[a thermal average over PBEsol's bands (fitted to HSE06's, with spin-orbit coupling)] zinc-blende AlAs (F-43m): hole conductivity effective mass (HSE06 bands) = 0.577 m_0
[a thermal average over PBEsol's bands (fitted to HSE06's)] CsErSe₂ (No. 166): hole conductivity effective mass (HSE06 bands) = 0.707 m_0
[a thermal average over PBEsol's bands (fitted to HSE06's, with spin-orbit coupling)] zinc-blende GaP (F-43m): hole conductivity effective mass (HSE06 bands) = 0.480 m_0